Computed values

trigonal Zn3Bi2Te6 (P31m) / r²SCAN+D4 / volume of the unit cell (11 atoms): 351.0 Å³
monoclinic Be2FeSi2 (C2/m) / DFT (r2SCAN) / volume of the unit cell (Z = 4): 216.4 Å³
orthorhombic Zr3NbCN3 (Pmm2) / hybrid DFT (HSE06) / volume of the unit cell (8 atoms): 93.86 Å³
cubic Sn4Pt4MnLi3 (P-43m) / SevenNet-l3i5 (machine-learned potential) (remark: not the ground state) / volume of the unit cell (12 atoms): 239.7 Å³
triclinic ordered Al0.625Ga0.375P0.5As0.5 (P1) / hybrid DFT (HSE06) / volume of the unit cell (16 atoms): 278.0 Å³
rhombohedral Al7Ta4Th2 (R-3m) / DFT (r2SCAN) / volume of the unit cell (hexagonal axes): 725.8 Å³ / number of formula units Z: 3
tetragonal HfMgF6 (P42/m) / DFT (r2SCAN) / volume of the unit cell (16 atoms): 174.7 Å³
cubic yttrium hydride oxide (F-43m) / r²SCAN+D4 / volume of the unit cell (Z = 4): 145.8 Å³ / volume per atom: 12.15 Å³
monoclinic Mo2TaSe3S3 (Cm) / rev-vdW-DF2 / volume of the unit cell: 353.4 Å³ / number of atoms in the cell: 18 / volume per atom: 19.64 Å³
tetragonal Ga5SbAs4 (I-4m2) / DFT (PBEsol) / volume of the unit cell: 475.7 Å³ / number of formula units Z: 2
rhombohedral RhSrSi2 (R-3m) / DFT (r2SCAN) / volume of the unit cell (hexagonal axes, 12 atoms): 241.2 Å³ / volume per atom: 20.10 Å³
monoclinic BaGeS2 (Pm) / PET-OMAD-S (machine-learned potential) / volume of the unit cell: 101.6 Å³ / number of formula units Z: 1 / volume per atom: 25.39 Å³
In4GaN5 (R3m) / PET-MAD-S 1.6+D3(BJ) (machine-learned potential) / volume of the unit cell (hexagonal axes): 438.3 Å³ / number of formula units Z: 3 / volume per atom: 14.61 Å³
trigonal RbCsTeSe (P3m1) / DFT (PBEsol) / volume of the unit cell: 175.3 Å³ / number of formula units Z: 1
defect chalcopyrite mercury gallium selenide (I-4) / OFR2 / volume of the unit cell (Z = 2): 355.0 Å³
TiRuPdPt (Pmmm) / AM05 / volume of the unit cell: 56.75 Å³ / number of formula units Z: 1